Simulation summary

Within r2SCAN meta-GGA, BaSiF6 (F-43m) is found to have a cell volume V of 505.0 Å³ and a number of atoms in the cell of 32.